First-principles data

When La10Ru2Br15 (space group P-1) is calculated with r2SCAN+rVV10, the volume of the conventional unit cell (Z = 1) is 932.3 Å³.
When CaCu4As2 (space group P42/mnm) is calculated with r2SCAN, the volume of the conventional unit cell is 217.2 Å³ and the number of atoms in the cell is 14.